Simulation summary

Q: What does HSE06 hybrid DFT give for VAt2 in P-3m1, no. 164?
A: The calculated minimum direct energy gap is 3.47 eV and the calculated band gap in the presence of spin-orbit coupling is 3.10 eV.

Q: What does HSE06 hybrid DFT give for the potassium cadmium hafnium sulfide K2CdHfS4 in P2/m, no. 10?
A: The calculated minimum direct energy gap is 2.05 eV, the calculated band gap in the presence of spin-orbit coupling is 1.92 eV and the calculated SOC-corrected minimum direct gap is 2.05 eV.

Q: What does PBE0 give for the cesium samarium cadmium selenide CsSmCdSe3 in Cmcm, no. 63 (remark: 4f levels left out)?
A: The calculated minimum direct energy gap is 3.66 eV.
When CsSmCdSe3 (Cmcm) is measured, the band gap is 2.45 eV (single crystal, (001) face).

Q: What does r2SCAN+rVV10 give for the zinc manganese aluminum selenide ZnMnAl4Se8 in P-4, no. 81?
A: The calculated minimum direct energy gap is 2.65 eV.

Q: What does r2SCAN+U+rVV10 give for CsMnInCl4 in P21/m?
A: The calculated minimum direct energy gap is 3.12 eV.

Q: What does HSE06 hybrid DFT give for MgGeP2 (magnesium germanium phosphide) in I-42d, no. 122?
A: The calculated minimum direct energy gap is 2.11 eV.
Experiment gives MgGeP2 (sphalerite, F-43m) a band gap of 2.0 eV.

Task: estimate the HSE06 hybrid DFT result for double perovskite NaPr2IrO6 (remark: 4f levels left out).
Answer: calculated minimum direct energy gap 1.59 eV

Q: What does r2SCAN meta-GGA give for ZnSiAsP in Cc?
A: The calculated minimum direct energy gap is 1.42 eV.

Task: estimate the r2SCANh result for Ca2YNbO6 in P21/c.
Answer: calculated minimum direct energy gap 4.95 eV, calculated band gap in the presence of spin-orbit coupling 4.85 eV, mass density 4.57 g/cm3 and decomposition energy ΔE_d (compound minus competing phases) 9 meV atom⁻¹

Q: What does HSE06 hybrid DFT give for the potassium thallium rhenium oxide KTlRe2O8 in I-4, no. 82?
A: The calculated minimum direct energy gap is 4.62 eV.

Q: What does HSE06 hybrid DFT give for PuBrF2 in Cmcm, no. 63?
A: The calculated minimum direct energy gap is 3.46 eV.

Q: What does r2SCAN+rVV10 give for Ba4BiAsI2 in P2/m, no. 10?
A: The calculated minimum direct energy gap is 0.99 eV and the calculated band gap in the presence of spin-orbit coupling is 0.69 eV.

Q: What does GW (G₀W₀@r2SCAN) give for YPS in Pnma, no. 62?
A: The calculated minimum direct energy gap is 1.00 eV, the quasiparticle renormalization factor Z at the VBM is 0.77, the Z_CBM is 0.77, the calculated band gap in the presence of spin-orbit coupling is 0.95 eV and the calculated SOC-corrected minimum direct gap is 1.00 eV.

Task: estimate the r2SCAN+U result for HfGeMoO6 in P42nm, no. 102.
Answer: calculated minimum direct energy gap 1.56 eV and calculated band gap in the presence of spin-orbit coupling 1.52 eV

Q: What does HSE06 hybrid DFT give for Ag3PoF7 in Cm, no. 8?
A: The calculated minimum direct energy gap is 4.00 eV, the calculated band gap in the presence of spin-orbit coupling is 3.63 eV and the calculated SOC-corrected minimum direct gap is 3.70 eV.

Q: What does r2SCAN meta-GGA give for BaGe2O4 in R-3, no. 148?
A: The calculated minimum direct energy gap is 2.87 eV.

Task: estimate the HSE06 hybrid DFT result for BSe2 (boron diselenide) in Pnma, no. 62.
Answer: calculated minimum direct energy gap 2.75 eV

Q: What does HSE06 hybrid DFT give for the bismuth molybdenum nitride BiMoN3 in R3c, no. 161?
A: The calculated minimum direct energy gap is 2.07 eV.

Q: What does r2SCAN+U give for wesselsite (strontium copper tetrasilicate)?
A: The calculated minimum direct energy gap is 3.62 eV.

Q: What does GW (G₀W₀@r2SCAN) give for the strontium bismuth oxide Sr5Bi2O2 in P4/mmm, no. 123?
A: The calculated minimum direct energy gap is 1.71 eV, the quasiparticle renormalization factor Z at the VBM is 0.78, the Z_CBM is 0.78, the calculated band gap in the presence of spin-orbit coupling is 1.20 eV and the calculated SOC-corrected minimum direct gap is 1.20 eV.

Task: estimate the HSE06 hybrid DFT result for the francium palladium arsenide Fr2PdAs2 in Cmcm, no. 63.
Answer: calculated minimum direct energy gap 1.81 eV, calculated band gap in the presence of spin-orbit coupling 1.34 eV and calculated SOC-corrected minimum direct gap 1.80 eV

Task: estimate the HSE06 hybrid DFT result for La2NiGeO6 in C2/m, no. 12.
Answer: calculated minimum direct energy gap 4.83 eV

Task: estimate the HSE06 hybrid DFT result for HfOS (hafnium oxysulfide) in R3m, no. 160.
Answer: calculated minimum direct energy gap 3.19 eV

Task: estimate the HSE06 hybrid DFT result for Cs3Tm(PO4)2 in P-3m1, no. 164 (remark: 4f levels left out).
Answer: calculated minimum direct energy gap 6.86 eV

Q: What does CAM-B3LYP give for K3Nb2AsSe11 in Cc (on the r2SCAN+rVV10 structure)?
A: The calculated minimum direct energy gap is 4.66 eV.

Q: What does HSE06 hybrid DFT give for K3AgMn2Cl8 in P-3m1?
A: The calculated minimum direct energy gap is 4.20 eV.

Task: estimate the r2SCAN meta-GGA result for Mg2SiSe4 in Pnma.
Answer: calculated minimum direct energy gap 2.62 eV

Q: What does HSE06 hybrid DFT give for C2HO2Cl3 in P21/c?
A: The calculated minimum direct energy gap is 6.10 eV and the calculated band gap in the presence of spin-orbit coupling is 6.06 eV.

Task: estimate the QSGW result for ferroelectric tin thiohypodiphosphate (on the r2SCAN structure).
Answer: calculated minimum direct energy gap 3.75 eV

Task: estimate the HSE06 hybrid DFT result for the cesium rubidium scandium fluoride Cs2RbScF6 in Fm-3m, no. 225.
Answer: calculated minimum direct energy gap 8.82 eV

Task: estimate the HSE06 hybrid DFT result for HfP2O7 (hafnium pyrophosphate) in P-1, no. 2.
Answer: calculated minimum direct energy gap 7.47 eV, calculated band gap in the presence of spin-orbit coupling 7.27 eV and calculated SOC-corrected minimum direct gap 7.43 eV

Task: estimate the HSE06 hybrid DFT result for gamma-lithium iron(III) oxide.
Answer: calculated minimum direct energy gap 3.55 eV